Calculated properties

Ni5Fe (Cmmm) / r2SCAN meta-GGA / magnetic moment per formula unit 6.51 μB
W4NiS8 (P6_3mc) / r2SCAN meta-GGA / net moment per formula unit 0.00 μB
FeLaO3 (R-3c) / WC (remark: other calculations of this phase find no net moment) / magnetic moment 2.80 μB per formula unit
Ca3Pr22C8Br40 (P-1) / r²SCAN+rVV10 (remark: 4f moments left out) / total magnetic moment per formula unit 0.00 μB
Fe3SO6 (R3) / DFT (PBEsol) (remark: another spin order may be lower) / net magnetisation 4.00 μB per formula unit
Cu5Li2S5 (P6_3/mmc) / r2SCAN meta-GGA / magnetic moment 0.00 μB per formula unit
Ni3WP4 (P2_1/c) / r²SCAN+rVV10 / net magnetic moment 0.00 μB per formula unit
Sr2NiSeO6 (I4/m) / HSE06 hybrid DFT (remark: not the ground state) / total spin moment 2.0 μB per formula unit
Li3B4N5 (Cm) / r2SCAN meta-GGA / net moment m per formula unit 0.00 μB
RuTlO4 (P1) / r2SCAN meta-GGA (remark: the magnetic order is undecided) / total spin moment 0.40 μB per formula unit
FeS (P-6m2) / PBEsol+SOC (remark: not the ground state) / net moment 2.26 μB/formula unit
MnCsO2 (I-42d) / r²SCAN+U / magnetic moment 4.0 μB per formula unit